Computed values

GGA-PBEsol gives PbGe7 [P3m1] a cell volume V of 198.7 Å³, a number of formula units Z of 1 and a volume per atom of 24.84 Å³.
GGA-PBEsol predicts that YPd6Pb [Fm-3m] has a cell volume V of 529.6 Å³, a number of atoms in the cell of 32 and a volume per atom of 16.55 Å³.